olivine CoMgSiO4 by r2SCAN+U (remark: without LO-TO splitting) => top zone-centre optical mode 954 1/cm